DFT results

When Ta$_5$B$_6$ (space group Cmmm) is calculated with Eliashberg theory (on r²SCAN's linear response, with PBEsol's spin-orbit correction), the r2SCAN electronic specific heat coefficient γ, including any spin-orbit correction is 8.20 mJ/(mol K²), the anisotropic Eliashberg Tc with the r2SCAN functional (incl. SOC correction, if any) is 0.2 K, the electron-phonon mass enhancement parameter λ is 0.35, the superconducting transition temperature from isotropic Eliashberg theory is 0.0 K, the λ$_{ep}$⟨(ħω)²⟩ in r²SCAN, including any correction for spin–orbit coupling is 680 meV² and the logarithmic moment ω$_{log}$ of the Eliashberg spectral function at the r2SCAN level, after any spin-orbit correction is 29.9 meV.